Calculated properties

Ca2Ag3Zn4 intermetallic (space group Fmmm) by r2SCAN → resistivity times mean free path along worst axis 14.4 ×10⁻¹⁶ Ω m²